DFT results

## Cs₅AuO₂(CO₃) [No. 25]
r2SCAN+rVV10 results
volume of the unit cell (Z = 1): 326.0 Å³

## CaTiP2O8 [C2/m]
DFT (PBEsol) results
volume of the unit cell: 292.6 Å³
number of atoms in the cell: 24
volume per atom: 12.19 Å³

## LiPt₃ [No. 221]
DFT-LDA results
volume of the unit cell: 54.77 Å³
number of atoms in the cell: 4

## BGO (Bi₄Ge₃O₁₂)
DFT (PBEsol) results
volume of the unit cell (76 atoms): 1157 Å³